First-principles data

r²SCAN gives Ca8RhIn2 (space group C2/m) an electrons per atom (filled shells, Rh 4d) of 9.1, a band centre from the Fermi level (filled shells, Rh 4d) of -1.80 eV, an electrons per atom (filled shells, In 5s) of 1.7, a band centre from the Fermi level (filled shells, In 5s) of -5.20 eV, an electrons per atom (filled shells, In 5p) of 3.8 and a band centre from the Fermi level (filled shells, In 5p) of -1.12 eV.
LDA predicts that Hf₃ZrO (space group Pm-3m) has a lowest optical phonon at the zone centre (negative if imaginary) of 115.2 cm⁻¹.